Simulation summary

With r2SCAN meta-GGA, we obtain for Nb3Te in contact with Si (110) an energy per unit interface area of -0.02 J/m2.
With PET-OMAD-S (machine-learned potential), we obtain for ScAl2N3 (Imm2, orthorhombic) a VRH shear modulus G of 70.29 GPa, a VRH Young's modulus of 185.9 GPa, a Poisson's ratio from the Hill-averaged bulk and shear moduli of 0.323, a polycrystalline longitudinal sound velocity of 8.942 km s⁻¹, a transverse wave speed cT in a polycrystalline solid of 4.577 km s⁻¹ and an elastic Debye temperature θD of 673.9 K.
With r²SCAN+rVV10, we obtain for K2Sb2SeS3 (P1, triclinic) an energy above the hull (EAH) of 4 meV/atom, a cohesive energy of the solid of 3.27 eV per atom, a ρ_calc of 3.48 g/cm3 and a formation enthalpy with spin-orbit coupling of -0.846 eV per atom.
Calculations on AgSO4 (I-4, tetragonal) with DFT (PBEsol) (remark: doubtful: a missing or small moment may come from starting with too little spin, or none) yield a density of electronic states g(E) within roughly 0.2 eV on either side of the Fermi level of 0.619 states/eV per atom.